DFT results

Crystal & Symmetry & Theory & Result \\
\hline
Ba3PdP & #14 & r2SCAN+rVV10 & avg. Bader charge (Ba) 1.12 e; avg. Bader charge (Pd) -1.46 e; avg. Bader charge (P) -1.90 e \\
MgPd14As & #38 & r2SCAN & avg. Bader charge (Mg) 1.62 e; avg. Bader charge (Pd) -0.12 e; avg. Bader charge (As) 0.05 e \\